* Ir2Co2PtAl5 (C2/m): optB88-vdW computed VBM–CBM gap 0.00 eV
* GeS2 (P42/nmc), +2% uniaxial strain along [001]: r²SCAN0 computed VBM–CBM gap 3.33 eV [lab value: unstrained GeS2 (phase not stated): band gap = 3.4 eV]
* Na2MgCoF7 (Imma): HSE06 computed VBM–CBM gap 4.33 eV
* Pr4B4O11F2 (C2/c): HSE06 (remark: 4f levels left out) computed VBM–CBM gap 6.77 eV